Simulation summary

We ran r2SCAN+rVV10 on MnVS4 (C2/m) and found that its first-neighbor distance r(Mn–S) is 2.34 Å and its first-neighbor distance r(V–S) is 2.36 Å.
When HfNb2Pd5Pt4 (I4/mmm) is calculated with DFT-r2SCAN, the electric field gradient asymmetry η at the hafnium nucleus is 0.00, the V_zz(Nb) is -3.75 ×10²¹ V/m² and the electric field gradient asymmetry η at the niobium nucleus is 0.00.
We ran DFT-r2SCAN on CsMnO2 (Fd-3m) and found that its cell volume per atom is 20 A^3/atom.
We ran DFT-r2SCAN on ordered CaMg2.5Zn2.5 (Pmmm) and found that its elastic constant C11 is 117 GPa, its elastic constant C12 is 19.0 GPa, its elastic constant C13 is 17.7 GPa, its elastic constant C22 is 91.0 GPa, its elastic constant C23 is 22.3 GPa and its elastic constant C33 is 87.3 GPa.
When Li2Se2O7 (Pnma) is calculated with DFT-HSE06, the calculated band gap E_g is 5.3 eV.
We ran DFT-HSE06 on a defect pair of a Ga-site vacancy and a Ca atom occupying a Ga lattice site (VGa–CaGa) in monoclinic Ga2O3 (remark: Ca_Ga–v_Ga(-3) may not be converged; Ca_Ga–v_Ga can rearrange into a lower defect; the host may rearrange around v_Ga(-2); v_Ga can rearrange into a lower defect) and found that its pair binding energy (Ca(Ga) (q = -1) + V(Ga) (q = -2) ⇌ (Ca(Ga)–V(Ga)) (q = -3), positive means attraction) is -0.19 eV.
We ran r2SCAN+rVV10 on SnAcCsS3 (P21/m) and found that its V_zz(Sn) is -14.4 ×10²¹ V/m² and its electric field gradient asymmetry η at the tin nucleus is 0.04.
We ran r2SCAN+rVV10 on amorphous As19S73Te8 (remark: a learned potential made the glass) and found that its average As Born effective charge Z* is 1.87 e, its average S Born effective charge Z* is -0.63 e and its average Te Born effective charge Z* is 1.48 e.